Calculated properties

formula & space group & case & theory & result \\
\hline
Ba2NH & P-3m1 & (11-20) surface, 3.9 Å film & LDA & surface electron affinity 1.03 eV \\
O8 Rb1 S2 V1 & R-3 & at 300 K & r²SCAN+U & intragrain lattice thermal conductivity along a for a grain size of 100 nm 2.5 W m-1 K-1; lattice thermal conductivity κ_L of an individual 100 nm crystallite along the b axis 2.5 W m-1 K-1; lattice contribution to the thermal conductivity along c within one grain of size 100 nm 0.76 W m-1 K-1 \\
Hf1 Mg1 Sb4 Sr1 Zr1 & P-1 & - & PET-OMat-S (machine-learned potential) & shear sound speed (polycrystalline) 1.840 km s⁻¹; θ_D^el 201.5 K \\
B1 H4 Tl1 & F-43m & - & HSE06 & calculated E_g 4.89 eV \\